{"formula": "NbTeI₃", "sg": "P2/c, no. 13", "case": "temperature: 300", "xc": "Boltzmann equation in r2SCAN+rVV10", "direction-averaged lattice contribution to the thermal conductivity at 300 K from Boltzmann transport theory at the r2SCAN level [W/mK]": 0.75, "minimum over directions of the lattice thermal conductivity κ_l at 300 K from r2SCAN Boltzmann transport [W/mK]": 0.39, "κ_L,max/κ_L,min at 300 K (r2SCAN, BTE)": 3.09, "mean relative phonon linewidth at 300 K (BTE, r2SCAN) [%]": 2.60, "proportion of κ_L due to wave-like phonon tunnelling at 300 K (Boltzmann equation, r2SCAN) [%]": 9.00}
{"formula": "La₂GeI₂", "sg": "R3̄m, no. 166", "case": "temperature: 300", "xc": "Boltzmann equation in r2SCAN+D4", "direction-averaged lattice contribution to the thermal conductivity at 300 K from Boltzmann transport theory at the r2SCAN level [W/mK]": 3.32, "minimum over directions of the lattice thermal conductivity κ_l at 300 K from r2SCAN Boltzmann transport [W/mK]": 0.63, "κ_L,max/κ_L,min at 300 K (r2SCAN, BTE)": 7.42, "mean relative phonon linewidth at 300 K (BTE, r2SCAN) [%]": 1.20, "proportion of κ_L due to wave-like phonon tunnelling at 300 K (Boltzmann equation, r2SCAN) [%]": 2.00}
{"formula": "CaZrO₃", "sg": "R3̄, no. 148", "case": "temperature: 300", "xc": "Boltzmann equation in r2SCAN", "direction-averaged lattice contribution to the thermal conductivity at 300 K from Boltzmann transport theory at the r2SCAN level [W/mK]": 10.03, "lowest directional κ_L at 300 K (r2SCAN) [W/mK]": 8.50, "κ_L,max/κ_L,min at 300 K (r2SCAN, BTE)": 1.27, "mean relative phonon linewidth at 300 K (BTE, r2SCAN) [%]": 1.78, "proportion of κ_L due to wave-like phonon tunnelling at 300 K (Boltzmann equation, r2SCAN) [%]": 3.55, "experiment": "CaZrO3 (Pnma): thermal conductivity = 4.6 W/(m K) (commercial dielectric ceramic grade)"}
{"formula": "BeGaNS", "sg": "R3m, no. 160", "case": "temperature: 300, grain: 20", "xc": "Boltzmann equation in r2SCAN", "direction-averaged lattice contribution to the thermal conductivity at 300 K from Boltzmann transport theory at the r2SCAN level [W/mK]": 71.61, "minimum over directions of the lattice thermal conductivity κ_l at 300 K from r2SCAN Boltzmann transport [W/mK]": 33.89, "κ_L,max/κ_L,min at 300 K (r2SCAN, BTE)": 2.67, "mean relative phonon linewidth at 300 K (BTE, r2SCAN) [%]": 0.30, "proportion of κ_L due to wave-like phonon tunnelling at 300 K (Boltzmann equation, r2SCAN) [%]": 0.57, "average lattice thermal conductivity at 300 K for a grain size of 20 nm (r2SCAN) [W/mK]": 12.69}